DFT results

Crystal & Space group & Theory & Remark & Magnetic moment [μB per formula unit] \\
\hline
Ba4Mn4Sn3Ge & I4mm & DFT (LDA) & not the ground state & 14.16 \\